[r²SCAN] Mg6Co16Si7 (Fm-3m): magnetic moment = 0.00 μB per formula unit
[HSE06] Mn3TeO8 (P2) (remark: another spin order may be lower): magnetic moment = 11.00 μB per formula unit
[r²SCAN] Na2RuOsO6 (P2_1/c): magnetic moment = 0.00 μB per formula unit
[r²SCAN] Ag8Cu3Co2O10 (Cm): magnetic moment = 0.00 μB per formula unit
[r²SCAN] Ca2CoRu3B4 (P-4m2): magnetic moment = 0.00 μB per formula unit
[r²SCAN+rVV10] CsCuHfSe3 (P2_1/m): magnetic moment = 0.00 μB per formula unit
[r²SCAN+U] LiMoO2 (R-3m): magnetic moment = 0.00 μB per formula unit
[PBEsol] Fe7Rh2Al (P4/mmm): magnetic moment = 17.65 μB per formula unit
[r²SCAN] Eu3Os4Ge13 (Pm-3n): magnetic moment = 0.00 μB per formula unit
[PBE] B2 FeCo: magnetic moment = 4.51 μB per formula unit
[r²SCAN] TiCu5AgBe3 (P4mm) (remark: the magnetic order is undecided): magnetic moment = 0.81 μB per formula unit
[LDA] VO (P-62m): magnetic moment = 0.00 μB per formula unit